Computed values

| compound | symmetry | system | theory | remark | result |
|---|---|---|---|---|---|
| γ-Zn3(PO4)2 | P21/c | - | DFT-r2SCAN | - | phonon frequency ω of the mode with the highest Raman intensity 949 cm-1; percent of the area under the Raman spectrum due to the strongest band 21; Raman efficiency (strongest line) 30 ×10⁻⁹ per cm per sr; Raman scattering efficiency dS/dΩ summed over all modes 140 ×10⁻⁹ per cm per sr; average electronic dielectric constant 2.82 |
| Mn2PAs | Pmn21 | (010) surface, 10.6 Å film | DFT-HSE06 | doubtful: it includes the strain energy of another functional's geometry | specific surface energy 0.64 J/m^2 |
| L12 vanadium trialuminide | - | - | DFT-r2SCAN | - | modulus of rigidity (G) 70 GPa; Young's modulus (Y) 170 GPa |
| Ir3Si2 | P-3m1 | (01-11) surface, ending in Si over 3 Ir | DFT-r2SCAN | - | E_vac − E_F 4.86 eV |
| Cd3ZnSeTe3 | #160 | - | PET-OMAD-S (machine-learned potential) | - | frequency of the lowest Γ-point optical mode (negative values denote imaginary frequencies) 23.85 cm-1 |
| BeZnTe2 | #115 | +1.6% [110] uniaxial strain | HSE12s | - | theoretical smallest direct gap 2.743 eV |
| luzonite-type In0.75Ga0.25As | #215 | - | the study of doping limits (r²SCAN, against HSE06's band edges) | - | upper limit of the Fermi level under n-type doping, measured down from the CBM -1.06 eV; p-type Fermi level limit above E_v -0.55 eV |
| K3AgPu2S6 | #12 | - | r²SCAN+rVV10 | - | Pu–S nearest-neighbor distance 2.70 angstrom; Ag–S nearest-neighbor distance 2.82 angstrom; K–S nearest-neighbor distance 3.09 angstrom |